First-principles data

| Compound | Symmetry | Theory | Volume of the conventional unit cell (Z = 2) [Å³] |
|---|---|---|---|
| MgIn2Ga | I-4m2 | PBEsol | 176.0 |